DFT results

| Compound | Symmetry | Functional | Result |
|---|---|---|---|
| Al2NP | P3m1 | SevenNet-0 (machine-learned potential) | volume of the conventional unit cell 59.60 Å³; number of atoms in the cell 4 |
| RuOsP4 | P2/m | DFT (LDA) | volume of the conventional unit cell 85.30 Å³; number of atoms in the cell 6 |
| BeBaSiO4 | P63 | DFT-PBE | volume of the conventional unit cell (Z = 2) 186.2 Å³ |
| Cu4Ru | R-3m | DFT (r2SCAN) | volume of the conventional unit cell (hexagonal axes) 180.8 Å³; number of atoms in the cell 15 |
| GaBrI2 | C2/m | PET-OMAD-S+D3(BJ) (machine-learned potential) | volume of the conventional unit cell 568.5 Å³; number of formula units Z 4; volume per atom 35.53 Å³ |
| Mn4YB | P6/mmm | DFT (r2SCAN) | volume of the conventional unit cell 175.4 Å³; number of formula units Z 2 |
| LiICl4 | P4/n | r2SCAN+D4 | volume of the conventional unit cell 316.9 Å³; number of atoms in the cell 12 |
| GaZr2N | R3m | vdW-DF3-opt2 | volume of the conventional unit cell (hexagonal axes) 191.8 Å³; number of atoms in the cell 12 |
| WScO4 | Cmmm | PBEsol+U | volume of the conventional unit cell (12 atoms) 138.8 Å³ |
| double perovskite CrMnLa2O6 | - | DFT-PBE | volume of the conventional unit cell 241.8 Å³; number of atoms in the cell 20; volume per atom 12.09 Å³ |
| Al4Mo | I4/m | hybrid DFT (HSE06) | volume of the conventional unit cell (10 atoms) 150.9 Å³ |
| Al2Pt | I4/mcm | PET-OMat-S (machine-learned potential) | volume of the conventional unit cell 196.7 Å³; number of atoms in the cell 12 |
| MgZnSiAl2 | I4mm | DFT (r2SCAN) | volume of the conventional unit cell (Z = 2) 176.2 Å³ |
| ZnRu3V2 | P4/mmm | r2SCAN+rVV10 | volume of the conventional unit cell 79.46 Å³; number of atoms in the cell 6 |
| WTi | Cmmm | DFT (r2SCAN) | volume of the conventional unit cell 64.21 Å³; number of atoms in the cell 4 |
| Bi2Mg2Sr | P-3m1 | DFT (LDA) | volume of the conventional unit cell (5 atoms) 152.9 Å³ |